First-principles data

* CaFe5O7 (001) surface (Cmcm), top layer O, then Fe, from the bulk band edges: r2SCAN+U surface electron affinity (EA) 3.86 eV
* BaLa2NiO5 (011) surface (Immm), top layer a half layer of Ba, then O, from the bulk band edges: r2SCAN+U surface electron affinity (EA) 0.46 eV
* V4Co5Sb5 (110) surface (I-4), top layer a half layer of Sb, then Co, from the bulk band edges: DFT (r2SCAN) surface electron affinity (EA) 3.89 eV
* ordered Cd0.8Hg0.2S0.4Se0.6 (11-20) surface (R3m), film 8.5 angstroms in thickness: hybrid DFT (HSE06) surface electron affinity (EA) 4.17 eV
* Cu2GeS2Se (010) surface (Imm2), film 11.2 angstroms in thickness: r2SCAN+D3(BJ) surface electron affinity (EA) 4.53 eV
* Mg8ZnN6 (P63/mcm), (10-10) surface, ending in Mg3N2 over Mg2ZnN2, from the bulk band edges: hybrid DFT (HSE06) surface electron affinity (EA) 2.56 eV
* monoclinic strontium metaniobate (012) surface, top layer 2 O, then SrO2, from the bulk band edges: hybrid DFT (HSE06) surface electron affinity (EA) 2.72 eV
* NiGaO3, (001)-cut slab, ~9 Å thick ({0001} of the parent hexagonal lattice), outermost Ga replaced by Sc: hybrid DFT (HSE06) electron affinity (EA) 5.76 eV
* bandylite (Cu[B(OH)4]Cl), (001) surface plane, top layer Cl, then 4 H, from the bulk band edges: hybrid DFT (HSE06) surface electron affinity (EA) 4.07 eV
* ordered Ga0.5Al0.5N (010) surface (Cm), film 7.9 angstroms in thickness: PBEsol+D3 surface electron affinity (EA) 3.52 eV
* Mg4B6O13 (110) surface (I-43m), top layer a half layer of B, then 2 O, from the bulk band edges: hybrid DFT (HSE06) surface electron affinity (EA) 1.89 eV
* BeZnSi2As4 (I-4), (001) surface, ending in half a plane of As over BeSi, from the bulk band edges: DFT (r2SCAN) surface electron affinity (EA) 4.21 eV
* Cu2MgGeSe4 (110) surface (I-42m), top layer Se, then 2 Cu, from the bulk band edges: DFT (r2SCAN) surface electron affinity (EA) 5.25 eV
* PtS2 (platinum disulfide) (P63mc), atomically thin sheet, 1L: HSE06+D3(BJ) surface electron affinity (EA) 4.33 eV
* Cu2FeSnSe4 (CFTSe) (I-42m), (001) surface plane, top layer a half layer of Cu, then 2 Se, from the bulk band edges: hybrid DFT (HSE06) surface electron affinity (EA) 4.33 eV
* BiGa2S4 (110) surface (P4/nnc), top layer a half layer of Bi, then S, from the bulk band edges: DFT (r2SCAN) surface electron affinity (EA) 2.77 eV
* GaF3 (gallium fluoride) (R-3c), (11-20) surface plane, top layer a half layer of F, then a half layer of F and F, from the bulk band edges: DFT (r2SCAN) surface electron affinity (EA) 6.11 eV
* Ba2MgC6O6N6 (01-12) surface (R-3), top layer O (out of CO), then Ba, C (out of CO) and N, from the bulk band edges: hybrid DFT (HSE06) surface electron affinity (EA) 1.36 eV
* perovskite CuSeO3 (Pnma), (101) surface, ending in O over 2 Se, 2 O and 2 O, from the bulk band edges: hybrid DFT (HSE06) surface electron affinity (EA) 4.57 eV
* ordered In0.6Al0.4P0.6Sb0.4 (010) surface (Cm), film 8.4 angstroms in thickness: hybrid DFT (HSE06) surface electron affinity (EA) 3.80 eV
* SrRh2F11 (110) surface (I4/mcm), top layer F (out of Rh2F4), then RhF4, from the bulk band edges: DFT (r2SCAN) surface electron affinity (EA) 7.33 eV
* BaLa2ZnS5 (112) surface (I4/mcm), top layer a half layer of Zn2S2, then S, from the bulk band edges: DFT (r2SCAN) surface electron affinity (EA) 3.76 eV
* ZrO2 (zirconia) (P42/nmc), (001) surface plane, top layer O, then Zr, from the bulk band edges: DFT (r2SCAN) surface electron affinity (EA) 3.55 eV; vs observed: ZrO2 (phase not stated): surface electron affinity 2.4 eV
* strontianite (strontium carbonate) (Pnma), (100) surface plane, top layer CO3, then 2 Sr, from the bulk band edges: hybrid DFT (HSE06) surface electron affinity (EA) 0.77 eV